How well do first-principles methods describe fluorite-type SrCl2 (Fm-3m)?

Bulk modulus
- experiment: 33.5 GPa (fluorite, single crystal, 300 K, adiabatic, Hill average from single-crystal elastic constants, ultrasonic pulse)
- experiment: 34.3 GPa
- experiment: 36 GPa (fluorite, 298 K, isothermal, from single-crystal constants, Brillouin scattering elastic constants)
- calculated, PBE0: 35.8 GPa
- calculated, PET-OMat, Reuss's bound at 300 K, on a structure that the potential relaxed and DFT didn't: 30.4 GPa
- calculated, optB88-vdW: 38.6 GPa
- calculated, DFT-r2SCAN: 37.93 GPa
- calculated, r2SCAN+rVV10: 39.9 GPa
- calculated, vdW-DF-cx: 37.3 GPa
- calculated, DFT-HSE06: 35.6 GPa
- calculated, PW91: 36.39 GPa
- calculated, DFT-PBEsol: 38.2 GPa
- calculated, r2SCAN+rVV10, Reuss's bound at 300 K: 36.6 GPa
- calculated, HSEsol: 39.1 GPa
- calculated, rev-vdW-DF2: 37.6 GPa
- calculated, DFT (LDA): 44.23 GPa
- calculated, PET-OMAD, Reuss's bound at 300 K, on a structure that the potential relaxed and DFT didn't: 34.5 GPa

C11
- experiment: 68 GPa (fluorite, single crystal, 300 K, ultrasonic)
- experiment: 70.2 GPa
- calculated, DFT-PBE: 66.87 GPa
- calculated, revPBE: 60.8 GPa
- calculated, DFT-HSE06: 70.6 GPa
- calculated, vdW-DF2: 68.9 GPa
- calculated, BEEF-vdW: 64.4 GPa
- calculated, r2SCAN+D4: 75.9 GPa
- calculated, PBE0: 70.9 GPa
- calculated, HSE06+D3: 76.8 GPa
- calculated, DFT (LDA): 81.9 GPa
- calculated, LAK: 79.6 GPa
- calculated, DFT-PBEsol: 72.92 GPa
- calculated, RPBE: 59.3 GPa
- calculated, DFT-r2SCAN: 74.05 GPa
- calculated, revPBE+D3: 68.6 GPa

Entropy at 300 K
- experiment: 117 J/(mol K) (standard entropy, 298 K)
- calculated, DFT-r2SCAN: 113.6 J/(K mol SrCl2)
- calculated, DFT-PBEsol: 114.1 J/(K mol SrCl2)
- calculated, DFT (LDA): 109.3 J/(K mol SrCl2)
- calculated, PET-OMAD-S (machine-learned potential): 115.2 J/(K mol SrCl2)